Simulation summary

At the r2SCAN level, hexagonal GaAgY [P-62m] shows a 400–700 nm absorption cross section per volume of a sphere in water in the small-particle limit of 18 μm²/μm³ and a 700–1350 nm absorption cross section per volume of a sphere in water in the small-particle limit of 7.5 μm²/μm³. At the r2SCAN level, Ag2CuSn [F-43m] shows a 400–700 nm absorption cross section per volume of a sphere in water in the small-particle limit of 13 μm²/μm³ and a 700–1350 nm absorption cross section per volume of a sphere in water in the small-particle limit of 6.1 μm²/μm³. At the r2SCAN level, Ca2AuSn [Fm-3m] shows a 400–700 nm absorption cross section per volume of a sphere in water in the small-particle limit of 28 μm²/μm³ and a 700–1350 nm absorption cross section per volume of a sphere in water in the small-particle limit of 7.6 μm²/μm³. At the r²SCAN+rVV10 level, monoclinic SnTiNiSe3 [P2_1/m] shows a 400–700 nm absorption cross section per volume of a sphere in water in the small-particle limit of 11 μm²/μm³ and a 700–1350 nm absorption cross section per volume of a sphere in water in the small-particle limit of 4.2 μm²/μm³. According to r2SCAN, tetragonal Al4Pd3Ru [P4/mmm] has a 400–700 nm absorption cross section per volume of a sphere in water in the small-particle limit of 28 μm²/μm³ and a 700–1350 nm absorption cross section per volume of a sphere in water in the small-particle limit of 5.6 μm²/μm³. According to r2SCAN, orthorhombic IrNi6W [Fmmm] has a 400–700 nm absorption cross section per volume of a sphere in water in the small-particle limit of 10 μm²/μm³ and a 700–1350 nm absorption cross section per volume of a sphere in water in the small-particle limit of 2.7 μm²/μm³. According to r2SCAN, monoclinic InNi2Tm4Ge4 [C2/m] has a 400–700 nm absorption cross section per volume of a sphere in water in the small-particle limit of 13 μm²/μm³ and a 700–1350 nm absorption cross section per volume of a sphere in water in the small-particle limit of 4.9 μm²/μm³. According to r2SCAN, monoclinic Zr6CN5 [C2/m] has a 400–700 nm absorption cross section per volume of a sphere in water in the small-particle limit of 54 μm²/μm³ and a 700–1350 nm absorption cross section per volume of a sphere in water in the small-particle limit of 1.1 μm²/μm³. According to r²SCAN+rVV10, tetragonal BiLa2CaN [P4/mmm] has a 400–700 nm absorption cross section per volume of a sphere in water in the small-particle limit of 13 μm²/μm³ and a 700–1350 nm absorption cross section per volume of a sphere in water in the small-particle limit of 17 μm²/μm³. At the r2SCAN level, MgSc3Zr2N6 [C2/m] shows a 400–700 nm absorption cross section per volume of a sphere in water in the small-particle limit of 4.0 μm²/μm³ and a 700–1350 nm absorption cross section per volume of a sphere in water in the small-particle limit of 24 μm²/μm³. According to r2SCAN, tetragonal AlSc5 [P4/mmm] has a 400–700 nm absorption cross section per volume of a sphere in water in the small-particle limit of 19 μm²/μm³ and a 700–1350 nm absorption cross section per volume of a sphere in water in the small-particle limit of 6.5 μm²/μm³. At the r2SCAN level, YZrAu6 [Pmm2] shows a 400–700 nm absorption cross section per volume of a sphere in water in the small-particle limit of 19 μm²/μm³ and a 700–1350 nm absorption cross section per volume of a sphere in water in the small-particle limit of 6.0 μm²/μm³. At the r2SCAN level, orthorhombic Ir3Sc2Si4 [Cmce] shows a 400–700 nm absorption cross section per volume of a sphere in water in the small-particle limit of 16 μm²/μm³ and a 700–1350 nm absorption cross section per volume of a sphere in water in the small-particle limit of 5.4 μm²/μm³. At the r2SCAN level, tetragonal Sn3ZnPd4Sr2 [P-4m2] shows a 400–700 nm absorption cross section per volume of a sphere in water in the small-particle limit of 35 μm²/μm³ and a 700–1350 nm absorption cross section per volume of a sphere in water in the small-particle limit of 5.2 μm²/μm³. According to r2SCAN, tetragonal Zn3AgRh2 [P4/mmm] has a 400–700 nm absorption cross section per volume of a sphere in water in the small-particle limit of 20 μm²/μm³ and a 700–1350 nm absorption cross section per volume of a sphere in water in the small-particle limit of 5.9 μm²/μm³. According to r2SCAN, monoclinic Sn3P4 [C2/m] has a 400–700 nm absorption cross section per volume of a sphere in water in the small-particle limit of 11 μm²/μm³ and a 700–1350 nm absorption cross section per volume of a sphere in water in the small-particle limit of 5.3 μm²/μm³. According to r2SCAN, A-site-ordered perovskite Ru4Cu3LaO12 has a 400–700 nm absorption cross section per volume of a sphere in water in the small-particle limit of 16 μm²/μm³ and a 700–1350 nm absorption cross section per volume of a sphere in water in the small-particle limit of 14 μm²/μm³. At the r2SCAN level, orthorhombic Ga3Cu2Ca3 [Cmcm] shows a 400–700 nm absorption cross section per volume of a sphere in water in the small-particle limit of 25 μm²/μm³ and a 700–1350 nm absorption cross section per volume of a sphere in water in the small-particle limit of 6.0 μm²/μm³. According to r²SCAN+rVV10, BaTiSe3 [P63/mmc] has a 400–700 nm absorption cross section per volume of a sphere in water in the small-particle limit of 12 μm²/μm³ and a 700–1350 nm absorption cross section per volume of a sphere in water in the small-particle limit of 4.8 μm²/μm³. According to r2SCAN, tetragonal ordered LaNi2Sb1.5P0.5 [P-4m2] has a 400–700 nm absorption cross section per volume of a sphere in water in the small-particle limit of 17 μm²/μm³ and a 700–1350 nm absorption cross section per volume of a sphere in water in the small-particle limit of 7.1 μm²/μm³. According to r2SCAN, orthorhombic ZnMg2Ba [Cmcm] has a 400–700 nm absorption cross section per volume of a sphere in water in the small-particle limit of 21 μm²/μm³ and a 700–1350 nm absorption cross section per volume of a sphere in water in the small-particle limit of 6.1 μm²/μm³. At the r2SCAN level, orthorhombic Pt5IrHf2 [Pbam] shows a 400–700 nm absorption cross section per volume of a sphere in water in the small-particle limit of 7.3 μm²/μm³ and a 700–1350 nm absorption cross section per volume of a sphere in water in the small-particle limit of 2.9 μm²/μm³. According to r2SCAN, anti-post-perovskite V3PN has a 400–700 nm absorption cross section per volume of a sphere in water in the small-particle limit of 15 μm²/μm³ and a 700–1350 nm absorption cross section per volume of a sphere in water in the small-particle limit of 3.9 μm²/μm³. At the r2SCAN level, hexagonal ZnMgSc [P6_3/mmc] shows a 400–700 nm absorption cross section per volume of a sphere in water in the small-particle limit of 19 μm²/μm³ and a 700–1350 nm absorption cross section per volume of a sphere in water in the small-particle limit of 8.3 μm²/μm³.